First-principles data

formula	symmetry	functional	result
InAl3AsP3	Amm2	PBEsol	wavenumber of the lowest-lying optical phonon at the Brillouin zone centre (negative if imaginary) 53.01 1/cm
Ca2RuP4	Pbca	r2SCAN	P–P nearest-neighbor distance 2.21 Å; distance between the nearest ruthenium and phosphorus atoms 2.34 Å; distance between the nearest calcium and phosphorus atoms 2.93 Å
BaSrCrAmO6	C2/c	r²SCAN+U	magnetic moment per atom 0.00 μ_B/atom
TiOsSi	Ima2	r2SCAN	Ti 3d orbital occupancy per atom 2.9; EF-referenced center of mass of the occupied Ti 3d partial DOS -2.54 eV; Os 5d orbital occupancy per atom 7.2; EF-referenced center of mass of the occupied Os 5d partial DOS -3.29 eV; Si 3p orbital occupancy per atom 3.0; EF-referenced center of mass of the occupied Si 3p partial DOS -4.29 eV